## P42/mmc PtS(101) on Pm-3m CsPbF3(110), fit 3
r2SCAN+rVV10 with HSE06 band edges results
VBM of PtS relative to CsPbF3: -0.138 eV
CBM of PtS relative to CsPbF3: -1.33 eV

## hexagonal DyPdPb (P-62m, no. 189)
r2SCAN results
vib. free energy (50 K): 16 meV per atom
vib. free energy (100 K): 8 meV per atom
vib. free energy (200 K): -23 meV per atom
vib. free energy (298 K): -65 meV per atom
vib. free energy (600 K): -241 meV per atom
vib. free energy (1000 K): -534 meV per atom